Calculations on Mn2IrRh2PtAlGa (space group I212121) with WC (remark: another spin order may be lower) yield a total magnetic moment of 8.84 μB/formula unit.

Calculations on Ti4Au4C3 (space group R-3m) with r2SCAN yield a total magnetic moment of 0.00 μB/formula unit.

With PBE+U, we obtain for orthorhombic EuGe$_3$Sn$_2$ (space group Pbcm, #57) (remark: another spin order may be lower) a total magnetic moment of 7.09 μB/formula unit.

With r2SCAN, we obtain for cubic La$_2$NaO$_{11}$Sb$_3$ (space group Pn$\bar{3}$, #201) a total magnetic moment of 0.00 μB/formula unit.

Calculations on CoAlO3 (space group R-3) with r2SCAN yield a total magnetic moment of 0.00 μB/formula unit.

With r2SCAN+U+rVV10, we obtain for monoclinic Br$_6$Co$_2$Cr (space group Pc, #7) (remark: the magnetic order is undecided) a total magnetic moment of 2.00 μB/formula unit.

Calculations on trigonal HPSrZn (space group P3m1, #156) with r2SCAN yield a total magnetic moment of 0.00 μB/formula unit.

Calculations on UPd2Ge2 (space group I4/mmm) with PBEsol yield a total magnetic moment of 0.00 μB/formula unit.